HSE06 run on SrGaAlS4 in No. 125, Ga-on-Sr antisite defect finished: (-/+) thermodynamic transition level above the valence band edge = 1.37 eV, (-/+) thermodynamic transition level below the conduction band edge = 2.37 eV
DD-RSH-CAM run on SrBi6O4(PO4)4 in No. 2, vacancy on the O sublattice, site multiplicity 2, Wyckoff letter i, coordinates 0.32, 0.91, 0.9 finished: (0/2+) thermodynamic transition level above the valence band edge = 3.23 eV, (0/2+) thermodynamic transition level below the conduction band edge = 2.81 eV
HSE06 run on NaZnPO4 (sodium zinc phosphate) in No. 14, Al-for-Zn substitution (remark: further charges may be stable) finished: (-/+) thermodynamic transition level above the valence band edge = 5.58 eV, (-/+) thermodynamic transition level below the conduction band edge = 0.29 eV
r²SCAN+rVV10 with HSE06 band edges run on trigonal Te in P3121, Sb on Te's site finished: (-/0) thermodynamic transition level above the valence band edge = 0.00 eV, (-/0) thermodynamic transition level below the conduction band edge = 0.60 eV
HSE06 run on Cd4TeSe3 in No. 160, vacancy on the Te sublattice (remark: further charges may be stable) finished: (0/2+) thermodynamic transition level above the valence band edge = 0.40 eV, (0/2+) thermodynamic transition level below the conduction band edge = 0.52 eV
DD-RSH-CAM run on W2MoSe2S4 in P-6m2, Mo vacancy finished: (-/0) thermodynamic transition level above the valence band edge = 1.00 eV, (-/0) thermodynamic transition level below the conduction band edge = 0.56 eV
r²SCAN with HSE06 band edges run on AgInW2O8 in P2/c, O vacancy, site 4g at 0.15 0.13 0.62 finished: (+/2+) thermodynamic transition level above the valence band edge = 1.93 eV, (+/2+) thermodynamic transition level below the conduction band edge = 1.59 eV, (0/+) thermodynamic transition level above the valence band edge = 2.53 eV, (0/+) thermodynamic transition level below the conduction band edge = 0.99 eV, (-/0) thermodynamic transition level above the valence band edge = 2.76 eV, (-/0) thermodynamic transition level below the conduction band edge = 0.76 eV
HSE06 run on orthorhombic silicon diphosphide in No. 55, O-for-P substitution, Wyckoff position 4g (0.17, 0.3, 0) finished: (0/+) thermodynamic transition level above the valence band edge = 1.11 eV, (0/+) thermodynamic transition level below the conduction band edge = 0.77 eV, (-/0) thermodynamic transition level above the valence band edge = 1.52 eV, (-/0) thermodynamic transition level below the conduction band edge = 0.36 eV